Calculated properties

Li2 Mg1 O13 Si5 V1 [P-1] by DFT (r2SCAN) → conventional cell volume (Z = 2) 498.1 Å³
In5P2As3 [C2] by PET-OMat-S+D3(BJ) (machine-learned potential) → conventional cell volume (20 atoms) 546.4 Å³